GGA-PBEsol predicts that Cu2 La1 O2 Sc1 Te2 (No. 99) has a unit cell volume of 144.5 Å³ and a number of atoms in the cell of 8.

HISS gives ordered Ba1.5Ca0.5Mg (No. 123) a unit cell volume (6 atoms) of 282.4 Å³.

HSEsol gives O16 Ti1 Zr7 (No. 1) a unit cell volume of 261.1 Å³ and a number of formula units Z of 1.

r2SCAN+rVV10 predicts that Cd5 Ni1 O6 (No. 12) has a unit cell volume (24 atoms) of 293.2 Å³ and a volume per atom of 12.22 Å³.

GFN1-xTB (tight binding) gives ordered Si0.5Ge0.5 (No. 40) a unit cell volume of 369.6 Å³ and a number of atoms in the cell of 16.

HSE predicts that K2 Nb1 O6 Os1 (No. 225) has a unit cell volume of 486.4 Å³, a number of formula units Z of 4 and a volume per atom of 12.16 Å³.

r²SCAN gives Fe4 Hf1 Sc1 (No. 216) a unit cell volume (24 atoms) of 347.8 Å³.

r2SCAN+rVV10 predicts that AcCI (C2/m) has a unit cell volume of 370.6 Å³, a number of atoms in the cell of 12 and a volume per atom of 30.88 Å³.

PET-MAD-S 1.6+D3(BJ) (machine-learned potential) gives C8H6Br2N2 (No. 29) a unit cell volume of 855.4 Å³ and a number of formula units Z of 4.

GGA-PBEsol predicts that CoNi4 (I4/m) has a unit cell volume of 103.7 Å³ and a number of atoms in the cell of 10.

r²SCAN gives Au1 Ga4 Ru1 Y2 (No. 38) a unit cell volume of 298.7 Å³ and a number of formula units Z of 2.

r²SCAN predicts that iron borate (No. 182) has a unit cell volume (Z = 2) of 91.00 Å³.

GGA-PBEsol gives Al1 Nb1 Ni2 (No. 225) a unit cell volume (Z = 4) of 208.2 Å³.

r2SCAN+rVV10 gives I6 Li1 Na1 Pa1 (No. 163) a unit cell volume (18 atoms) of 694.6 Å³.

GGA-PBE predicts that Al3 Ni5 Zn2 (No. 123) has a unit cell volume of 121.1 Å³ and a number of atoms in the cell of 10.

r2SCAN+U gives CaCu2O4 (I41/a) a unit cell volume of 305.8 Å³ and a number of atoms in the cell of 28.